DFT results

formula; space group; theory; result
half-Heusler MgCuBi; F-43m; r2SCAN+rVV10; "cell volume V 253.8 Å³; number of atoms in the cell 12"
Hf2NiSi2; C2/m; DFT (PBEsol); cell volume V (Z = 4) 305.2 Å³
Mo2RuNi; Cmmm; BLYP; "cell volume V 117.7 Å³; number of atoms in the cell 8"
trigonal Sn2ZnS2Se; P3m1; PW91; cell volume V (Z = 1) 188.1 Å³
rhombohedral Pb2ScTaO6 (lead scandium tantalate); R3; DFT (r2SCAN); "cell volume V (hexagonal axes) 408.3 Å³; number of formula units Z 3; volume per atom 13.61 Å³"
tetragonal TiV2Mn4Ga; I4/mmm; DFT (r2SCAN); "cell volume V 212.0 Å³; number of atoms in the cell 16; volume per atom 13.25 Å³"
SrPb3; Pm-3m; LAK; "cell volume V 137.8 Å³; number of formula units Z 1; volume per atom 34.45 Å³"
cubic CePt3; Pm-3m; DFT (PBE); "cell volume V (4 atoms) 72.56 Å³; volume per atom 18.14 Å³"